DFT results

Formula	Space group	Functional	Result
CdPdMgBa	Cm	HSE06 hybrid DFT	cell volume V 231.2 Å³; number of atoms in the cell 8
CoCsHP3O10	C2	r2SCAN+U	unit-cell volume 466.9 Å³; number of atoms in the cell 32
tantalum trichloride	C2/m	revPBE+D3	unit-cell volume 358.1 Å³; number of formula units Z 4
In6P2As3Sb	P3m1	optB86b-vdW	conventional cell volume 347.8 Å³; number of atoms in the cell 12; volume per atom 28.98 Å³